Formula & Symmetry & Functional & Result \\
\hline
Ti6ZnSn & P4/mmm & PET-MAD-S 1.6 (machine-learned potential) & unit cell volume 136.5 Å³; number of atoms in the cell 8 \\
HfMo$_2$Si$_4$Ti & C2/m, no. 12 & r2SCAN meta-GGA & unit cell volume (16 atoms) 244.9 Å³ \\
In$_2$Te$_3$Zr & C2/m, no. 12 & r2SCAN meta-GGA & unit cell volume (24 atoms) 765.8 Å³; volume per atom 31.91 Å³ \\
AgLiZnS2 & I-4m2 & DFT-LDA & unit cell volume (Z = 2) 162.3 Å³ \\
HfIr$_2$Ni & P4/mmm, no. 123 & r2SCAN meta-GGA & unit cell volume (Z = 1) 58.16 Å³; volume per atom 14.54 Å³ \\
wurtzite magnesium sulfide & P6$_3$mc, no. 186 & PW91 & unit cell volume 91.97 Å³; number of atoms in the cell 4 \\
Sn2GeSi2 & Imm2 & DFT-LDA & unit cell volume 512.3 Å³; number of atoms in the cell 20; volume per atom 25.61 Å³ \\
pyrite-type nickel diarsenide & - & r2SCAN meta-GGA & unit cell volume 190.1 Å³; number of atoms in the cell 12; volume per atom 15.84 Å³ \\